Task: estimate the r2SCAN result for Y2CoAl8 [P4/mmm].
Answer: average Bader volume of Y 15.3 Å3, average Bader volume of Co 30.2 Å3 and average Bader volume of Al 16.9 Å3

Task: estimate the r2SCAN result for Mg3NiAl3Si2 [P-62m].
Answer: average Bader volume of Mg 6.0 Å3, average Bader volume of Ni 30.1 Å3, average Bader volume of Al 10.3 Å3 and average Bader volume of Si 34.4 Å3

Task: estimate the r2SCAN result for Y2IrPtGa4 [Amm2].
Answer: average Bader volume of Y 15.0 Å3, average Bader volume of Ir 24.7 Å3, average Bader volume of Pt 24.5 Å3 and average Bader volume of Ga 16.8 Å3

Task: estimate the r2SCAN result for As1 Mg1 Ru1 [P-62m].
Answer: average Bader volume of Mg 5.4 Å3, average Bader volume of Ru 19.9 Å3 and average Bader volume of As 21.4 Å3

Task: estimate the r²SCAN+rVV10 result for C4H5LiO2 [C2/c].
Answer: average Bader volume of Li 3.1 Å3, average Bader volume of H 6.7 Å3, average Bader volume of C 9.4 Å3 and average Bader volume of O 16.2 Å3

Q: What does r2SCAN give for Ga2 Ni1 Tb1 [Cmcm]?
A: The average Bader volume of Tb is 17.1 Å3, the average Bader volume of Ni is 15.7 Å3 and the average Bader volume of Ga is 17.9 Å3.

Task: estimate the r2SCAN result for Al1 Hf1 Sc6 [P4/mmm].
Answer: average Bader volume of Sc 16.5 Å3, average Bader volume of Hf 44.4 Å3 and average Bader volume of Al 37.9 Å3

Task: estimate the r2SCAN result for Au1 O2 Rb1 [Cmcm].
Answer: average Bader volume of Rb 26.9 Å3, average Bader volume of Au 23.2 Å3 and average Bader volume of O 16.0 Å3

Q: What does r2SCAN give for Ni1 Pt1 [Cm]?
A: The average Bader volume of Ni is 10.3 Å3 and the average Bader volume of Pt is 16.2 Å3.

Q: What does r2SCAN give for Cs1 K1 O3 Sn1 [Cmcm]?
A: The average Bader volume of Cs is 35.6 Å3, the average Bader volume of K is 18.6 Å3, the average Bader volume of Sn is 12.2 Å3 and the average Bader volume of O is 17.5 Å3.

Q: What does r2SCAN give for Au2 Sb3 [R-3m]?
A: The average Bader volume of Au is 23.9 Å3 and the average Bader volume of Sb is 24.3 Å3.

Q: What does r2SCAN give for Al2 Y1 Zr1 [Pmmm]?
A: The average Bader volume of Y is 17.6 Å3, the average Bader volume of Zr is 18.3 Å3 and the average Bader volume of Al is 24.5 Å3.

Task: estimate the r2SCAN result for 6H-perovskite Ba3MgRu2O9.
Answer: average Bader volume of Ba 21.8 Å3, average Bader volume of Mg 4.6 Å3, average Bader volume of Ru 9.7 Å3 and average Bader volume of O 12.8 Å3

Q: What does r2SCAN give for NiRhSn2 [Pmc21]?
A: The average Bader volume of Ni is 14.4 Å3, the average Bader volume of Rh is 18.8 Å3 and the average Bader volume of Sn is 18.8 Å3.

Task: estimate the r2SCAN result for Cl2 O5 Sc2 Sr3 [I4/mmm].
Answer: average Bader volume of Sr 17.3 Å3, average Bader volume of Sc 8.4 Å3, average Bader volume of O 14.7 Å3 and average Bader volume of Cl 28.7 Å3

Task: estimate the r2SCAN result for Ba1 Ge1 Sc1 [P4/nmm].
Answer: average Bader volume of Ba 33.1 Å3, average Bader volume of Sc 13.8 Å3 and average Bader volume of Ge 42.2 Å3